DFT results

At the rev-vdW-DF2 level, Sr2Ag3In (space group No. 8) shows a unit cell volume of 321.0 Å³ and a number of atoms in the cell of 12. According to r²SCAN+rVV10, tetragonal zircon BiVO4 (space group I41/amd) has a cell volume of 340.1 Å³, a number of atoms in the cell of 24 and a volume per atom of 14.17 Å³. According to PET-MAD-S 1.6 (machine-learned potential), Zr2SiGe (space group No. 31) has a cell volume V of 146.0 Å³, a number of formula units Z of 2 and a volume per atom of 18.25 Å³. According to DFT-PBE, La2RuCuSb4 (space group No. 115) has a volume of the conventional unit cell (8 atoms) of 203.9 Å³.